compound	space group	theory	remark	M_tot per f.u. [Bohr magnetons]
MgZnGaBr7	#9	HSE	-	0.00
MnRh2Sn	I4/mmm	revTPSS	-	0.00
Fe7O12	#146	r²SCAN	-	0.00
Au7Sn2	#166	r²SCAN	-	0.00
AuSe2	P21/c	HSE	-	0.00
SiS2	#33	HSE06+D3	-	0.00
As2Te2Se	R-3m	optB86b-vdW	-	0.00
Li2Cr3SbO8	#166	r²SCAN	-	0.00
BaY2O2	#139	r2SCAN+rVV10	-	0.00
CaZrNi2Bi2	P-4m2	r²SCAN	-	0.00
RbCu3Te2	#12	r²SCAN	-	0.00
CaMg2P2	#164	r²SCAN	-	0.00
Ba2CuFeO3S	P4/nmm	GGA-PBEsol	another spin order may be lower	4.48
HfMo3Mn3	P-6m2	r2SCAN+rVV10	-	0.00
Li3GaBi2	Ibam	r2SCAN+rVV10	-	0.00
KBiSe2	#194	r2SCAN+rVV10	-	0.00
AgCuHgSiS4	#82	r²SCAN	-	0.00
Dy2Ni2Sn	Immm	r²SCAN	4f moments left out	0.00
Ba2UCrO6	#225	PBEsol+SOC	other calculations of this phase find no net moment	3.83
hübnerite (MnWO4)	-	HSE	-	0.00
Na3MnO4	#31	r2SCAN+rVV10	the magnetic order is undecided	2.0
NaCoF3	#167	r2SCAN+U	-	0.00
ZnMnTi2O6	#146	r2SCAN+U	-	0.00
KLiCu2Si4O10F2	P-1	r2SCAN+U	the magnetic order is undecided	0.00
CeRu4Sb12	#204	HSEsol	-	0.67
La5Rh2	#15	r²SCAN	-	0.60
TaCo	#221	optB88-vdW	not the ground state	1.63
Ba2LaRuO6	#148	PBEsol+SOC	not the ground state	2.97
RbS2VO7	#1	PBE+U	another spin order may be lower	2.00
KBaSb	#216	r²SCAN	-	0.00
NaBaN	#2	r2SCAN+rVV10	-	0.00
PbLaFeTiO6	F-43m	SCAN	doubtful: the run may have ended in a false, metastable or unconverged electronic or spin state; another spin order may be lower	2.08